Computed values

- FrLuSe2 (R-3m), -0.8% biaxial strain in the (10-10) plane: DFT-r2SCAN strain normal to the (10-10) plane 0.491 %